[r2SCAN] Sc6In2O (Fm-3m): total magnetic moment = 3.80 μB per formula unit
[LDA] Sr3Au2Fe2O5Se2 (I4/mmm) (remark: another spin order may be lower): net magnetic moment per f.u. = 7.22 μ_B
[r2SCAN] Ba2Sr2Ta3NbO14 (Cm): magnetic moment = 0.00 μB/formula unit
[r2SCAN0] Cu2CrInO4 (C2/m) (remark: not the ground state): magnetic moment per formula unit = 0.00 μB
[r2SCAN+U] Y2Cu2O5 (Pnma): magnetic moment per formula unit = 0.00 μB
[r2SCAN+rVV10] B4As3P (Pmn2_1): total magnetic moment = 0.00 μB/formula unit
[r2SCAN] Cu2FeZr3S8 (R-3m): net magnetic moment = 0.00 μB/formula unit
[optB88-vdW] Ge2VSbTe5 (P3m1) (remark: another spin order may be lower): total magnetic moment per formula unit = 2.05 μB
[HSE06] CsAg5Te3 (P4_2/mnm): magnetic moment = 0.00 μB per formula unit
[r2SCAN+rVV10] GaSiBO5 (P21/c): total spin moment per formula unit = 0.00 μB
[r2SCAN] Ra3Sn (Pnma): total spin moment = 0.00 μB/formula unit
[r2SCAN+rVV10] orthorhombic cesium aluminum hydride: total magnetic moment per formula unit = 0.00 μB
[r2SCAN] CePt4Al4 (I4/m) (remark: the magnetic order is undecided): magnetic moment per formula unit = 0.00 μB
[r2SCAN] Hf3GaN (Cmcm): total magnetic moment = 0.00 μB/formula unit
[r2SCAN+rVV10] CdSb2O6 (P-31m): net magnetic moment per f.u. = 0.00 μ_B
[r2SCAN+rVV10] Zr3Zn (Pm-3m): total spin moment = 0.00 μB/formula unit
[LDA+U] SrCaCo2O5 (Pmmm) (remark: other calculations of this phase find no net moment): total spin moment = 5.47 μB per formula unit
[r2SCAN] TlCuF3 (Pm-3m): total magnetic moment per formula unit = 1.0 μB
[r2SCAN] Cu4AlSi (C2/m): net magnetic moment = 0.00 μB/formula unit
[r2SCAN] FeCuAl2 (P4/mmm): magnetic moment per formula unit = 0.00 μB
[PBE] Nb3CrCo2B (Fd-3m): total spin moment per formula unit = 0.02 μB
[r2SCAN] Rh3Pt5 (I-4m2): net magnetic moment = 3.48 μB per formula unit
[r2SCAN] Rb2NaCrI6 (P-3m1): magnetic moment per formula unit = 0.00 μB
[vdW-DF2] PdCoNiRhO6 (R3) (remark: another spin order may be lower): net moment = 1.97 μB/formula unit
[r2SCAN+rVV10] YbInI4 (P2/m): net magnetic moment = 0.00 μB per formula unit
[r2SCAN] Hf5Ni4Rh2As6 (Cm): net magnetic moment = 0.00 μB per formula unit
[r2SCAN] Mn3FePdNi3 (P4mm) (remark: another spin order may be lower): net magnetic moment = 17.73 μB per formula unit
[r2SCAN+rVV10] La3Te2S (P-3m1): total magnetic moment = 0.00 μB/formula unit
[r2SCAN] FeRuP (Pnma): net moment = 3.01 μB/formula unit
[r2SCAN] FrNaHgF6 (P312): net magnetic moment = 0.00 μB/formula unit
[HSE06] CsLa(SeO3)I2 (P2_1/m): net moment per formula unit = 0.00 μB
[r2SCAN] CrRh2Ir5 (I4/mmm): magnetic moment = 1.00 μB per formula unit